CuAlO2, doped with 10^17.5 cm⁻³ Mg, grown at 1100 °C with anion share 1 and copper share 1; our DFT code (r²SCAN); log10 hole carrier concentration (cm-3) 19.39; decimal logarithm of the compensation charge density in cm⁻³ 14.6; supersaturation Δμ -1.34 eV
CuI:Zn,Ag ([Zn] = 10^20.7 cm⁻³, [Ag] = 10^19.5 cm⁻³) grown at 300 °C with anion share 0.85; VASP (PBEsol with hybrid band edges); log10 hole carrier concentration (cm-3) 19.08; acceptor ionization energy 0.150 eV; decimal logarithm of the compensation charge density in cm⁻³ 18.77
SnSe with 10^19.9 sodium dopant atoms per cubic centimetre, synthesized at 660 °C with the anion share set to 1; VASP (PBEsol with hybrid band edges); log10 hole carrier concentration (cm-3) 19.94; acceptor ionization energy 0.00163 eV; decimal logarithm of the compensation charge density in cm⁻³ 16.12; solid solubility as log10(atoms/cm³) 20.37; supersaturation Δμ -0.205 eV
GaP, doped with 10^19.1 cm⁻³ Be, grown at 900 °C with anion share 0.35; VASP (PBEsol with hybrid band edges); log10 hole carrier concentration (cm-3) 18.97; acceptor ionization energy 0.0392 eV; supersaturation Δμ -0.188 eV
4H-SiC grown at T = 1600 °C with anion share 1 and doped with Al to 10^18 cm^-3; VASP (PBEsol with hybrid band edges); log10 hole carrier concentration (cm-3) 15.89; acceptor ionization energy 0.354 eV; decimal logarithm of the compensation charge density in cm⁻³ 13.18; supersaturation Δμ -0.985 eV
niobium-doped WSe₂ containing 10 mol% WS₂, with a dopant concentration of 10^19.33 cm⁻³, grown at 800 °C and anion share 0; HSE06 defect energies in mass action; log10 hole carrier concentration (cm-3) 18.45; solid solubility as log10(atoms/cm³) 20.36; supersaturation Δμ -0.530 eV
magnesium-doped Cu₂O with a dopant concentration of 10^20.7 cm⁻³, annealed at 600 °C after growth at 1100 °C, an anion share of 0.6 and a hydrogen partial pressure of 10^−2 bar; VASP (PBEsol) (remark: hydrogen from H2 or its compound with the anion, whichever gives it the lower chemical potential); log10 hole carrier concentration (cm-3) 20.68; acceptor ionization energy 0.145 eV
GaSb, doped with 10^20.28 cm⁻³ Mg, grown at 700 °C with anion share 0.85 and 10^−0.5 bar of hydrogen, annealed at 550 °C; VASP (PBEsol with hybrid band edges); log10 hole carrier concentration (cm-3) 19.95; decimal logarithm of the compensation charge density in cm⁻³ 19.55; solid solubility as log10(atoms/cm³) 19.51; supersaturation Δμ 0.232 eV
crystal of silicon grown at 1200 °C with gallium impurities at a density of 10^20 cm⁻³; HSE (25% exact exchange in Si, 33% in Ge) defect energies with mass action; log10 hole carrier concentration (cm-3) 20.00; supersaturation Δμ -0.0361 eV
GaP:C ([C] = 10^17 cm⁻³, growth temperature 950 °C, anion share 0); our DFT code (r²SCAN); log10 hole carrier concentration (cm-3) 16.98; acceptor ionization energy 0.0392 eV; solid solubility as log10(atoms/cm³) 16.74; supersaturation Δμ 0.0665 eV
diamond (C) crystal grown at a temperature of 1700 °C with 10^20.27 boron atoms per cubic centimeter; VASP (PBEsol); log10 hole carrier concentration (cm-3) 20.27; solid solubility as log10(atoms/cm³) 20.32; supersaturation Δμ -0.0439 eV
ZnTe–MgTe alloy (3% MgTe) doped with Li to 10^18.3 cm⁻³, grown at 500 °C, anion share 0.55 and a hydrogen partial pressure of 10^0 bar, with a post-growth anneal at 450 °C; VASP (PBEsol); log10 hole carrier concentration (cm-3) 18.12; decimal logarithm of the compensation charge density in cm⁻³ 15.81; solid solubility as log10(atoms/cm³) 19.76; supersaturation Δμ -0.310 eV
GaSb with 10^19 beryllium dopant atoms per cubic centimetre, synthesized at 500 °C with the anion share set to 0.6; VASP (PBEsol with hybrid band edges); log10 hole carrier concentration (cm-3) 19.00; acceptor ionization energy 0.0101 eV; decimal logarithm of the compensation charge density in cm⁻³ 14.33; supersaturation Δμ -0.205 eV
MoSe₂ with 10^20.6 tantalum dopant atoms per cubic centimetre, synthesized at 1100 °C with the anion share set to 0.65; our DFT code (r²SCAN); log10 hole carrier concentration (cm-3) 20.60; acceptor ionization energy 0.0895 eV; solid solubility as log10(atoms/cm³) 20.98; supersaturation Δμ -0.258 eV
AlSb with 10^17.55 zinc dopant atoms per cubic centimetre, synthesized at 400 °C with the anion share set to 0.3; VASP (PBEsol with hybrid band edges); log10 hole carrier concentration (cm-3) 17.48; acceptor ionization energy 0.0335 eV; decimal logarithm of the compensation charge density in cm⁻³ 12.28; supersaturation Δμ -0.235 eV
BAs, doped with 10^17.45 cm⁻³ Si, grown at 700 °C with anion share 0 and 10^−1 bar of hydrogen, annealed at 600 °C; VASP (PBEsol with hybrid band edges); log10 hole carrier concentration (cm-3) 17.36; acceptor ionization energy 0.0461 eV; decimal logarithm of the compensation charge density in cm⁻³ 12.78; supersaturation Δμ -0.327 eV